α-iron tetraphosphide by r2SCAN => nearest neighbours (Fe–P) 2.16 Å, nearest neighbours (P–P) 2.17 Å
AuSnNb<sub>2</sub>S<sub>4</sub> in P-3m1 by r2SCAN => unscreened plasma energy of free electrons 3.45 eV, least unscreened plasma energy over polarisations 1.66 eV, lowest plasmon 19.95 eV, sunlight absorbed by an opaque piece 58 %, daylight through a 10 nm film 40 %, width of hyperbolic range 0.36 eV
SrZr(AsO<sub>4</sub>)<sub>2</sub> in P-3m1 by r2SCAN => electron density of states mass 0.93 m_e, effective density of conduction states at 300 K 2.2e+19 per cm³, distance to the next conduction band 0.75 eV, hole mass 5.1 m_e, hole density of states mass 5.9 m_e, effective density of valence states at 300 K 3.6e+20 per cm³
Mg<sub>5</sub>PdCu<sub>4</sub> in P4/mmm by r2SCAN => formation energy -0.19 eV/atom